Q: What does r2SCAN+U give for Na₂Ti₃Cl₈ (C2/m, No. 12)?
A: The Ti 3d orbital occupancy per atom is 2.6, the centroid of the occupied Ti 3d PDOS (E_VBM = 0) is -1.37 eV, the Cl 3p orbital occupancy per atom is 5.6 and the centroid of the occupied Cl 3p PDOS (E_VBM = 0) is -4.44 eV.

Q: What does r2SCAN+rVV10 give for Ba₁₂RhAu₅ (C2/m, No. 12)?
A: The Ba 5p orbital occupancy per atom is 6.0, the centroid of the occupied Ba 5p PDOS (EF = 0) is -14.45 eV, the Rh 4d orbital occupancy per atom is 9.1, the centroid of the occupied Rh 4d PDOS (EF = 0) is -1.92 eV, the Au 5d orbital occupancy per atom is 9.8 and the centroid of the occupied Au 5d PDOS (EF = 0) is -4.97 eV.

Task: estimate the r2SCAN+rVV10 result for InGaBr4 (P2/c).
Answer: In 5s orbital occupancy per atom 2.0, centroid of the occupied In 5s PDOS (E_VBM = 0) -2.00 eV, In 5p orbital occupancy per atom 0.8, Ga 4s orbital occupancy per atom 0.9, centroid of the occupied Ga 4s PDOS (E_VBM = 0) -7.79 eV and Ga 4p orbital occupancy per atom 1.6

Q: What does r²SCAN give for Sr₂Ag₃In₄Ge (P4̄m2, No. 115)?
A: The Ge 4s orbital occupancy per atom is 1.5, the centroid of the occupied Ge 4s PDOS (EF = 0) is -8.31 eV, the Ge 4p orbital occupancy per atom is 3.0 and the centroid of the occupied Ge 4p PDOS (EF = 0) is -3.03 eV.